{"compound": "zincblende TaC", "method": "WC", "unit cell volume (8 atoms) [Å³]": 110.5}
{"compound": "Ta4Nb4C5P3", "space_group": "Cm", "method": "PET-OMat-S (machine-learned potential)", "conventional cell volume (32 atoms) [Å³]": 432.2, "volume per atom [Å³]": 13.51}
{"compound": "Zn2Ni", "space_group": "Pnma", "method": "r2SCAN", "unit cell volume [Å³]": 147.1, "number of formula units Z": 4}
{"compound": "NiUBa2O6", "space_group": "Fm-3m", "method": "r2SCAN", "unit cell volume [Å³]": 577.9, "number of atoms in the cell": 40}
{"compound": "SnW2O6", "space_group": "P42/mnm", "method": "r2SCAN+U", "volume of the unit cell (18 atoms) [Å³]": 213.5, "volume per atom [Å³]": 11.86}
{"compound": "3R-MoTe2", "space_group": "R3m", "method": "PBE+D2", "unit-cell volume (hexagonal axes) [Å³]": 228.8, "number of formula units Z": 3}
{"compound": "TcAuCl6", "space_group": "P-1", "method": "r2SCAN", "volume of the unit cell (Z = 1) [Å³]": 192.6}
{"compound": "Ra2GaSbO6", "space_group": "Fm-3m", "method": "r2SCAN", "unit cell volume [Å³]": 548.0, "number of atoms in the cell": 40, "volume per atom [Å³]": 13.70}